Computed values

| compound | space group | method | result |
|---|---|---|---|
| monoclinic GaGeTe (gallium germanium telluride) | C2/m, #12 | vdW-DF | unit cell volume 382.8 Å³; number of atoms in the cell 12; volume per atom 31.90 Å³ |
| monoclinic Al₃Ga₂NPAs₃ | Cm, #8 | DFT (r2SCAN) | unit-cell volume 390.7 Å³; number of formula units Z 2; volume per atom 19.54 Å³ |
| tetragonal Cs₂RbTaSe₈ | I-42m, #121 | DFT (r2SCAN) | conventional cell volume 822.9 Å³; number of atoms in the cell 24 |
| hexagonal Y₂BeSi₃ | P6/mmm, #191 | DFT (r2SCAN) | conventional cell volume 216.1 Å³; number of formula units Z 2 |